Calculated properties

At the r²SCAN+rVV10 level, Sn2GeTe2Se (space group P3m1) shows a total magnetic moment per atom of 0.00 Bohr magnetons per atom.
According to r²SCAN+rVV10, Tl8Si3Te3Se7 (space group P-1) has a mass per unit volume of 6.73 g/cc, a formation energy with respect to competing phases of 47 meV atom⁻¹ and a cohesive energy (E_coh) of 3.26 eV per atom.